| formula | space group | theory | remark | result |
|---|---|---|---|---|
| ordered Rb0.5Na1.5CuAs | Pm | r2SCAN | - | ⟨q_Bader⟩(Rb) 0.68 e; ⟨q_Bader⟩(Na) 0.81 e; ⟨q_Bader⟩(Cu) -0.14 e; ⟨q_Bader⟩(As) -1.42 e |
| a-SiO2-PbO (48 mol% SiO2, balance PbO) | - | r²SCAN+rVV10 | a learned potential made the glass; this method failed its lab check; its conductivities tend to be low | Allen-Feldman thermal conductivity at room temperature 0.399 W/m·K; thermal diffusivity κ/(ρc) at room temperature 0.221 mm²/s |
| a-Ge–As–Se (38 at.% Ge, 31 at.% As and 31 at.% Se) | - | r²SCAN with HSE06's shift | a learned potential made the glass | n(1550 nm) 4.022 |
| AgInS2(101) (I-42d)/ScTaO4(010) (P2/c) | - | r²SCAN+rVV10 with HSE06 band edges | - | hole barrier from AgInS2 into ScTaO4 2.33 eV; electron barrier from ScTaO4 into AgInS2 -2.01 eV |
| Ba3Zn2Ga9 | Immm | r2SCAN | - | DOS at the Fermi level 0.39 per eV per atom |
| K2ThSnTe4 | P2/m | r²SCAN+rVV10 shifted to the HSE06 gap | - | 589 nm index of refraction with vibration direction nearly normal to (001) 2.84; refractive index for 589 nm light polarised parallel to the b-axis 3.66; refractive index at 589 nm for light polarized at 3° to a 3.94 |
| KCu2TaS4 | Ama2 | r²SCANh | - | total magnetic moment per atom 0.00 μ_B/atom |
| Ta2Nb4W | P-1 | r2SCAN | - | maximum ρλ over the transport axes 6.45 ×10⁻¹⁶ Ω m² |
| Os2Al2Si | I4mm | r2SCAN | - | formation energy -0.59 eV per atom |
| ScTaB3 | Cmcm | r2SCAN | - | Vzz(Sc) 1.21 ×10²¹ V/m²; asymmetry parameter η of the Sc EFG tensor 0.07; Sc quadrupolar coupling constant CQ (absolute value) 6.43 MHz; highest Sc NQR frequency 1.38 MHz; Vzz(Ta) 14.8 ×10²¹ V/m²; asymmetry parameter η of the Ta EFG tensor 0.17 |
| K3Bi2ScS6 | C2/m | r²SCAN shifted to the HSE06 gap with spin–orbit coupling | - | computed absorption onset energy minus bandgap 0.28 eV; lowest photon energy with direct absorption coefficient α_dir ≥ 10 μm⁻¹ 2.46 eV; α at 589 nm (direct transitions only) 0.055 per μm; η_max of an ideal 0.5 μm thick solar cell (direct transitions only) 14.7 % |
| Li2NiCl4 | Cmmm | r²SCAN+U shifted to the HSE06 gap | - | lowest photon energy with direct absorption coefficient α_dir ≥ 1 μm⁻¹ 4.60 eV; computed absorption onset energy minus bandgap 0.17 eV; lowest photon energy with direct absorption coefficient α_dir ≥ 10 μm⁻¹ 5.09 eV; α at 589 nm (direct transitions only) 0.00 per μm; η_max of an ideal 0.5 μm thick solar cell (direct transitions only) 0.0 % |
| Zn2FeCr3O8 | R-3m | r²SCAN+U | - | density of states effective mass for electrons 17 m_e; CB effective density of states at room temperature 1.8e+21 cm⁻³; energy offset of the next same-spin conduction band 0.01 eV; hole effective mass 4.1 m_e; m*_DOS,h 6.3 m_e; NV (300 K) 3.9e+20 cm⁻³ |
| Hf6RuSi2 | P-62m | r2SCAN | - | absorption cross section per particle volume (C_abs/V) for a small sphere immersed in water, 400 to 700 nm 14 μm²/μm³; absorption cross section per particle volume (C_abs/V) for a small sphere immersed in water, 700 to 1350 nm 4.9 μm²/μm³ |
| CaB2GeO6 | R-3 | PBEsol | - | bulk modulus B0 137 GPa |
| AcIClF | R3m | r²SCAN with spin–orbit coupling | - | VB spin splitting 0.00 meV; conduction-band spin splitting 0.00 meV |